DFT results

| formula | symmetry | functional | result |
|---|---|---|---|
| Mg4BeSe2Te3 | Imm2, orthorhombic | MACE-MPA-0 (machine-learned potential) | cell volume (Z = 2) 577.2 Å³ |
| SrCaMn2O6 | Pmn21, orthorhombic | r2SCAN+U | conventional cell volume 213.4 Å³; number of formula units Z 2; volume per atom 10.67 Å³ |
| RbY(TeO3)2 | Pnma, orthorhombic | r2SCAN+rVV10 | unit cell volume (40 atoms) 692.8 Å³ |
| Pb3Zn2S2Te3 | Imm2 | DFT (LDA) | unit cell volume (Z = 2) 634.6 Å³ |
| SrBi2O4 | R-3m, rhombohedral | HSE06+D3 | cell volume (hexagonal axes, 21 atoms) 410.0 Å³; volume per atom 19.52 Å³ |
| RbSbTeO6 | Imma, orthorhombic | DFT (r2SCAN) | volume of the unit cell (Z = 4) 527.4 Å³ |
| KBiSe2 | R-3m, rhombohedral | r2SCAN+D3 | unit cell volume (hexagonal axes) 358.7 Å³; number of formula units Z 3 |
| MoTl2B2 | Imm2 | DFT-PBEsol | cell volume V (Z = 2) 164.1 Å³; volume per atom 16.41 Å³ |